Calculations on V3Mo2Rh (P4/mmm) with SG4 yield a mean density of states in a window of roughly ±0.2 eV centred on E<sub>F</sub> of 0.846 states/eV per atom.

Calculations on YPd2CuGa2 (P-3m1) with r²SCAN yield a mean density of states in a window of roughly ±0.2 eV centred on E<sub>F</sub> of 0.429 states/eV per atom, a polarization-averaged intraband plasma energy of 5.803 eV, a basal-plane Drude plasma energy ħω_p of 6.314 eV, an intraband plasma energy for polarisation parallel to the c axis of 4.612 eV, a direction-averaged ρλ of 11.30 10⁻¹⁶ Ω m² and a ρλ figure of merit for basal-plane transport of 9.734 10⁻¹⁶ Ω m².